* cubic CsCaCl3: r2SCAN+rVV10 net moment 0.00 μB/formula unit
* Co4SiGe (#123): optB86b-vdW (remark: doubtful; another spin order may be lower) total spin moment 0.73 μB/formula unit
* Fe2Rh3In (P-3m1): DFT (r2SCAN) (remark: another spin order may be lower) total spin moment per formula unit 8.81 μB
* Hf3PbB (#221): r2SCAN+rVV10 magnetic moment 0.00 μB/formula unit